1. C8H15N5O8 (space group No. 2): r2SCAN+rVV10 distance to the next valence band 0.00 eV
2. Sc2(SeO3)3 (space group P63/m): r²SCAN distance to the next valence band 0.00 eV
3. Er2 Sc1 Te6 Tl3 (space group No. 12): r2SCAN+rVV10 distance to the next valence band 0.91 eV
4. Cs2Pd(CO3)2 (space group C2/m): r²SCAN distance to the next valence band 0.45 eV
5. Br6 Cs1 Pb2 Tl1 (space group No. 146): r2SCAN+rVV10 distance to the next valence band 0.83 eV
6. In3 S6 Sc1 (space group No. 11): r²SCAN distance to the next valence band 0.15 eV
7. H6 Pm1 Rh1 (space group No. 166): r²SCAN distance to the next valence band 0.00 eV
8. Cl4 Rb1 Sc1 (space group No. 60): r2SCAN+rVV10 distance to the next valence band 0.00 eV